First-principles data

Within r²SCAN+rVV10, hexagonal GaSe (P6̄m2) (600 K) is found to have an a-axis phonon thermal conductivity κ_ph of 12 W/mK, a κ_L,b of 12 W/mK and a lattice thermal conductivity along the c axis of 0.83 W/mK.
Within r²SCAN, β-RuP4 (P-1) (at 600 K) is found to have a phonon thermal conductivity of 13 W/mK, a k_L (no isotope scattering) of 13 W/mK, a phonon thermal conductivity for a grain size of 100 nm of 7.9 W/mK, a lattice thermal diffusivity (D_lat) of 5.1 mm²/s, an isochoric volumetric heat capacity of 2.51 MJ/(m³ K) and an anharmonic phonon linewidth as a percentage of phonon frequency (weighted by heat capacity) of 0.79.
corundum-type Lu₂S₃ (300 K) was studied in r²SCAN, where its phonon thermal conductivity equals 6.5 W/mK, its k_L (no isotope scattering) equals 6.5 W/mK, its phonon thermal conductivity for a grain size of 100 nm equals 3.2 W/mK, its lattice thermal diffusivity (D_lat) equals 4.0 mm²/s, its isochoric volumetric heat capacity equals 1.62 MJ/(m³ K) and its anharmonic phonon linewidth as a percentage of phonon frequency (weighted by heat capacity) equals 1.7.
tetragonal Ge₃O₄ (P4₂/mbc) (300 K) was studied in r²SCAN, where its phonon thermal conductivity equals 9.6 W/mK, its k_L (no isotope scattering) equals 9.8 W/mK, its phonon thermal conductivity for a grain size of 100 nm equals 5.3 W/mK, its lattice thermal diffusivity (D_lat) equals 3.9 mm²/s, its isochoric volumetric heat capacity equals 2.46 MJ/(m³ K) and its anharmonic phonon linewidth as a percentage of phonon frequency (weighted by heat capacity) equals 1.9.
monoclinic K₂Sb₄O₁₁ (C2/m) (300 K) was studied in r²SCAN, where its phonon thermal conductivity equals 0.97 W/mK, its k_L (no isotope scattering) equals 0.97 W/mK, its phonon thermal conductivity for a grain size of 100 nm equals 0.95 W/mK, its lattice thermal diffusivity (D_lat) equals 0.48 mm²/s, its isochoric volumetric heat capacity equals 2.00 MJ/(m³ K) and its anharmonic phonon linewidth as a percentage of phonon frequency (weighted by heat capacity) equals 7.2.
tetragonal Y₃C₄ (P4/mnc) (600 K) was studied in r²SCAN (remark: metallic, and in good metals electrons carry most of the heat; the lattice part leaves out scattering by electrons, so may be too high), where its phonon thermal conductivity equals 1.9 W/mK, its k_L (no isotope scattering) equals 1.9 W/mK, its phonon thermal conductivity for a grain size of 100 nm equals 1.6 W/mK, its lattice thermal diffusivity (D_lat) equals 0.75 mm²/s, its isochoric volumetric heat capacity equals 2.49 MJ/(m³ K) and its anharmonic phonon linewidth as a percentage of phonon frequency (weighted by heat capacity) equals 4.3.
tetragonal GeSi₂As₄ (I4̄2m) (600 K) was studied in r²SCAN, where its phonon thermal conductivity equals 7.1 W/mK, its k_L (no isotope scattering) equals 7.2 W/mK, its phonon thermal conductivity for a grain size of 100 nm equals 4.5 W/mK, its lattice thermal diffusivity (D_lat) equals 4.0 mm²/s, its isochoric volumetric heat capacity equals 1.80 MJ/(m³ K) and its anharmonic phonon linewidth as a percentage of phonon frequency (weighted by heat capacity) equals 1.2.
Within r²SCAN+U, hausmannite (Mn₃O₄) (600 K) is found to have an a-axis phonon thermal conductivity κ_ph of 7.6 W/mK, a κ_L,b of 7.6 W/mK and a lattice thermal conductivity along the c axis of 4.0 W/mK.
Within r²SCAN, tetragonal Ba₂Fe₂OS₂F₂ (I4/mmm) (300 K) is found to have a phonon thermal conductivity of 3.2 W/mK, a k_L (no isotope scattering) of 3.2 W/mK, a phonon thermal conductivity for a grain size of 100 nm of 2.3 W/mK, a lattice thermal diffusivity (D_lat) of 1.5 mm²/s, an isochoric volumetric heat capacity of 2.11 MJ/(m³ K) and an anharmonic phonon linewidth as a percentage of phonon frequency (weighted by heat capacity) of 3.6.
Within r²SCAN+U, monoclinic MgFeCr₄O₈ (Cm) (300 K) is found to have a phonon thermal conductivity of 22 W/mK, a k_L (no isotope scattering) of 23 W/mK, a phonon thermal conductivity for a grain size of 100 nm of 9.4 W/mK, a lattice thermal diffusivity (D_lat) of 7.8 mm²/s, an isochoric volumetric heat capacity of 2.86 MJ/(m³ K) and an anharmonic phonon linewidth as a percentage of phonon frequency (weighted by heat capacity) of 0.68.
Within r²SCAN+rVV10, orthorhombic Cs₂NaScP₂ (Ibam) (600 K) is found to have a phonon thermal conductivity of 0.88 W/mK, a k_L (no isotope scattering) of 0.88 W/mK, a phonon thermal conductivity for a grain size of 100 nm of 0.78 W/mK, a lattice thermal diffusivity (D_lat) of 0.66 mm²/s, an isochoric volumetric heat capacity of 1.33 MJ/(m³ K) and an anharmonic phonon linewidth as a percentage of phonon frequency (weighted by heat capacity) of 4.6.
Within r²SCAN+rVV10, tetragonal AgGaSnS₄ (I4̄) (300 K) is found to have an a-axis phonon thermal conductivity κ_ph of 2.6 W/mK, a κ_L,b of 2.6 W/mK and a lattice thermal conductivity along the c axis of 2.6 W/mK.